First-principles data

Calculations on SnMgSc6 (P4/mmm, No. 123) with r2SCAN meta-GGA yield an unscreened Drude plasma frequency ħω_p of 2.70 eV, an unscreened plasma energy (minimum over polarisation directions) of 2.36 eV, a lowest plasmon frequency of 13.20 eV, a plasmonic quality factor −ε_1/ε_2 at 633 nm of 0.27, a fraction of incident sunlight absorbed by an opaque specimen of 44 % and a VLT (10 nm film) of 39 %.
With r2SCAN meta-GGA, we obtain for Ru2WSc (P4/mmm, No. 123) an ε_2 at 3 eV excluding the intraband (Drude) term of 23 and an ε_2 at 5 eV excluding the intraband (Drude) term of 15.